DFT results

Compound	Space group	Case	Theory	Remark	Result
C₁₈H₁₀Cl₂As₂	P2₁/c, no. 14	-	rVV10	-	mean electron effective mass 2.24 electron masses
La(SeO₃)F	P2₁/m, no. 11	-	r2SCAN	-	isochoric specific heat at 298 K 0.426 J/(g K)
Sr₂Zn(BO₃)₂	C2/m, no. 12	-	r2SCAN	-	elastic constant (C44) 23.8 GPa; elastic constant (C55) 34.0 GPa; elastic constant (C66) 72.7 GPa; elastic constant (C15) -0.3 GPa; elastic constant (C25) 0.2 GPa; elastic constant (C35) 0.0 GPa
NiRuP₄	P2/m, no. 10	-	r2SCAN	-	mean Bader basin volume (Ni) 10.3 Å³; mean Bader basin volume (Ru) 14.3 Å³; mean Bader basin volume (P) 15.3 Å³
C₁₈H₁₄BrN₃O₂S	P1̄, no. 2	-	r2SCAN+rVV10	-	mean Bader charge (C) 0.20 e; mean Bader charge (H) 0.10 e; mean Bader charge (O) -1.18 e; mean Bader charge (N) -0.96 e; mean Bader charge (S) 0.36 e; mean Bader charge (Br) -0.13 e
Y₂NiCuC	P4/mmm, no. 123	-	r2SCAN	-	states at the Fermi level 0.59 per eV per atom
TaNi₃Pt₄	I4/mmm, no. 139	-	r2SCAN	-	root-mean-square Fermi velocity 2.64 10⁵ m/s; plasma frequency along a 3.09 eV; plasma frequency along b 3.09 eV; plasma frequency along c 2.28 eV
PdPt₉Al₂	P4/mmm, no. 123	-	r2SCAN	-	volume 14.9 Å³ per atom
Ta₂Te₃	C2/m, no. 12	-	r2SCAN	-	resistivity at 300 K 220.0 μΩ cm
ordered PbS₀.₅Se₀.₅Te	C2, no. 5	-	PBEsol	-	volume 32.1 Å³ per atom
MnTaO4	P2/c	(010) surface, ending in 2 O over Mn	r2SCAN+U	-	surface energy 0.82 J/m²
Pt₇InSi₂	I4/mmm, no. 139	-	r2SCAN	-	reflectance (450 nm) 57 %; reflectance (550 nm) 58 %; reflectance (633 nm) 60 %; reflectance (650 nm) 60 %
K₂FeP₂O₆	C2/m, no. 12	-	r2SCAN+U	-	electron mass (along b) 9.3 m_e; electron mass (at 2° from a) 36 m_e
BaCo₂Sn₂O₇	C2/m, no. 12	-	r2SCAN+U	-	rms displacement along one axis at 0 K (Ba) 0.036 Å; rms displacement along one axis at 0 K (Co) 0.040 Å; rms displacement along one axis at 0 K (Sn) 0.029 Å; rms displacement along one axis at 0 K (O) 0.058 Å
Lu₂Zr₂Ag	I4/mmm, no. 139	-	BEEF-vdW	-	density of states within about 0.2 eV of the Fermi level 1.258 states/eV per atom
Bi₄In₂S₉	P3̄c1, no. 165	electrons as charge carriers	r2SCAN with spin–orbit coupling	The undoped crystal's own electrons and holes change the coefficient by 10 μV/K or more up to 10¹⁹ per cm³ at 900 K, and the second set's often at heavier doping and lower temperature too. Those values hang on the gap, and on giving electrons and holes the same relaxation time. r2SCAN usually makes a gap too narrow. HSE06 gives these bands a gap of 0.86 eV	Seebeck coefficient at 900 K (doping 1e+18 per cm³) -238 μV/K; Seebeck coefficient at 900 K (doping 1e+19 per cm³) -351 μV/K; Seebeck coefficient at 900 K (doping 1e+20 per cm³) -194 μV/K; Seebeck coefficient at 900 K (doping 1e+21 per cm³) -75 μV/K
wurtzite AlN	-	Y-for-Al substitution paired with the N self-interstitial	r2SCAN	-	metastable transition level above valence band (-1/-2) 4.72 eV; metastable transition level above valence band (-2/-3) 3.70 eV
Ca₃Al₂As₄	C2/c, no. 15	As self-interstitial, in the growth that favours it most	r2SCAN with HSE06 band edges	-	formation energy with Fermi level in mid gap 0.99 eV
La3Rh2Pd2Ge4	Immm	-	r2SCAN	-	states at the Fermi level 0.59 per eV per atom
KPdPaS₃	Cmcm, no. 63	-	r2SCAN	-	elastic constant (C11) 116 GPa; elastic constant (C12) 22.6 GPa; elastic constant (C13) 9.1 GPa; elastic constant (C22) 42.8 GPa; elastic constant (C23) 20.9 GPa; elastic constant (C33) 141 GPa
Tl5Pb4	I4/mmm	-	Ziman's formula (on r2SCAN's electron-phonon coupling, with PBEsol's spin-orbit correction)	-	rise of the phonon-limited resistivity with temperature at 300 K in r2SCAN, with any correction for spin-orbit coupling 0.335 % per K
V10Ge6N	P-31m	-	r2SCAN	-	resistivity times mean free path along worst axis 38.9 ×10⁻¹⁶ Ω m²; spin polarisation of current -7 %
Sr₄PbTe₃Se₂	Cm, no. 8	-	PBEsol	-	static dielectric constant 20.7
Lu₄Zr₃O₁₂	P1̄, no. 2	-	an optimally tuned hybrid with spin-orbit coupling	-	calculated band gap 6.51 eV
Mg2Cd2S3Te	P3m1	P substituting for Te, 1 in 4	SevenNet-l3i5 (machine-learned potential)	-	substitution energy 0.87 eV
BaAg₂SiS₄	I4̄2m, no. 121	(211) facet	r2SCAN+rVV10	-	surface energy 0.65 J/m²
orthorhombic K₂Se₃(100)/tetragonal CuGaS₂(110) heterojunction	-	-	r2SCAN+rVV10 with HSE06 band edges	-	valence offset (film less substrate) -0.602 eV; conduction offset (film less substrate) -1.30 eV
Ba₂UO₂(PO₄)₂	C2/m, no. 12	-	r2SCAN	-	hole mass (along a) 4.0 m_e; hole mass (along b) 4.7 m_e; hole mass (normal to the ab plane) 13 m_e
Ba₅Ge₃	P4/ncc, no. 130	-	r2SCAN	-	reflectance (450 nm) 43 %; reflectance (550 nm) 45 %; reflectance (633 nm) 43 %; reflectance (650 nm) 43 %
HfRuCoAl	F4̄3m, no. 216	-	MACE-MPA-0 (machine-learned potential)	-	lowest optical phonon at the zone centre (negative if imaginary) 173.1 cm⁻¹
NbIBrCl₂	Immm, no. 71	-	r2SCAN+rVV10	-	energy above hull 3 meV/atom; cohesive energy 3.70 eV/atom; density 4.30 g/cm³; formation energy with spin-orbit coupling -1.228 eV/atom
ScGeSbO₆	P4₂nm, no. 102	at 300 K	r2SCAN	-	frequency below which heat is carried (50%) 92 cm-1; frequency below which heat is carried (90%) 232 cm-1